Simulation summary

## Hf2(PO4)2(SO4) [Cc, #9]
r2SCAN meta-GGA results
electron mass (at 14° from c): 5.2 m_e
electron mass (at 14° from the normal to the bc plane): 7.8 m_e
electron mass (along b): 10 m_e

## AgVS2 [C2/m]
r2SCAN meta-GGA results
electron mass (along a): 2.6 m_e
electron mass (along b): 3.8 m_e
electron mass (normal to the ab plane): 36 m_e

## KBaAsS4 [P21/m, #11]
r2SCAN+rVV10 results
electron mass (along b): 0.50 m_e
electron mass (at 3° from [10−1]): 1.2 m_e
electron mass (at 20° from [101]): 2.7 m_e

## ScZn3P3 [P63/mmc, #194]
r2SCAN meta-GGA results
electron mass (in the ab plane): 0.52 m_e
electron mass (along c): 3.9 m_e

## Rb2Ca2Si3O9 [Pc, #7]
r2SCAN meta-GGA results
electron mass (at 16° from the normal to the ab plane): 0.49 m_e
electron mass (along b): 0.50 m_e
electron mass (at 16° from a): 0.53 m_e

## lithium tantalate [P4/mbm, #127]
r2SCAN meta-GGA results
electron mass (in the ab plane): 0.67 m_e
electron mass (along c): 0.30 m_e

## NiCr2Se4 [C2/m, #12]
r2SCAN meta-GGA results
electron mass (along b): 0.92 m_e
electron mass (at 11° from a): 0.93 m_e
electron mass (at 11° from the normal to the ab plane): 2.7 m_e

## CoTaS4 [Pmn21]
r2SCAN+rVV10 results
electron mass (along a): 0.44 m_e
electron mass (along c): 2.9 m_e
electron mass (along b): 7.9 m_e

## Sr2BiAlS5 [Cmc21]
r2SCAN meta-GGA results
electron mass (along a): 0.26 m_e
electron mass (along b): 2.7 m_e
electron mass (along c): 5.8 m_e

## Cu5ScS4 [Immm, #71]
r2SCAN meta-GGA results
electron mass (along a): 0.36 m_e
electron mass (along b): 1.7 m_e
electron mass (along c): 3.7 m_e

## ZnTiSb2O6 [P1, #1]
r2SCAN meta-GGA results
electron mass (at 26° from [110]): 1.5 m_e
electron mass (at 13° from [1−10]): 2.2 m_e
electron mass (at 15° from c): 4.3 m_e

## Cs2Ag2ZrSe2S2 [C2, #5]
r2SCAN+rVV10 results
electron mass (at 4° from a): 0.49 m_e
electron mass (across that direction): 0.72 m_e

## Sr3SbBO3 [P63/mmc]
r2SCAN meta-GGA results
electron mass (in the ab plane): 0.69 m_e
electron mass (along c): 1.8 m_e

## Ca6S5 [C2/m]
r2SCAN+rVV10 results
electron mass (at 10° from [10−1]): 0.59 m_e
electron mass (at 10° from [101]): 0.61 m_e
electron mass (along b): 0.64 m_e

## LiBaGdS3 [Cmcm, #63]
r2SCAN meta-GGA results
electron mass (along a): 0.36 m_e
electron mass (along b): 0.61 m_e
electron mass (along c): 0.85 m_e

## RbKSiTeS2 [C2/m]
r2SCAN+rVV10 results
electron mass (at 17° from the normal to the bc plane): 0.70 m_e
electron mass (along b): 0.81 m_e
electron mass (at 17° from c): 3.1 m_e

## Sm2PdO4 [Cmce, #64]
r2SCAN meta-GGA results
electron mass (along c): 1.2 m_e
electron mass (along b): 1.2 m_e

## protactinium oxytribromide [C2/m, #12]
r2SCAN+rVV10 results
electron mass (along b): 9.0 m_e

## Na3MoF6 [P21/c, #14]
r2SCAN+U results
electron mass (at 11° from c): 0.57 m_e
electron mass (across that direction): 0.58 m_e

## Zn2AuInS4 [I-42m, #121]
r2SCAN meta-GGA results
electron mass (in the ab plane): 0.14 m_e
electron mass (along c): 0.16 m_e

## C18H14Cl2CoN2 [P2/c]
r2SCAN+rVV10 results
electron mass (at 3° from the normal to the ab plane): 37 m_e

## C15H11Cl2NO4 [P-1, #2]
r2SCAN+rVV10 results
electron mass (at 9° from b): 12 m_e
electron mass (at 11° from the normal to the bc plane): 20 m_e

## KLiPdF5 [C2/c, #15]
r2SCAN meta-GGA results
electron mass (along b): 5.9 m_e
electron mass (at 11° from a): 7.0 m_e

## K2PtTeS [Imm2, #44]
r2SCAN+rVV10 results
electron mass (along a): 0.30 m_e
electron mass (along c): 0.48 m_e
electron mass (along b): 14 m_e

## NaAgCu2F8 [I-4, #82]
r2SCAN meta-GGA results
electron mass (in the ab plane): 20 m_e

## Cs3Tb2TmS6 [C2/m, #12]
r2SCAN+rVV10 results
electron mass (along a): 0.43 m_e
electron mass (along b): 0.44 m_e
electron mass (normal to the ab plane): 0.56 m_e